At the r²SCAN shifted to the HSE06 gap level, K2Na2CeO4 in C2/m, monoclinic shows a refractive index at 589 nm (at 26° from c) of 1.75, a refractive index at 589 nm (along b) of 1.83 and a refractive index at 589 nm (at 63° from a) of 1.90.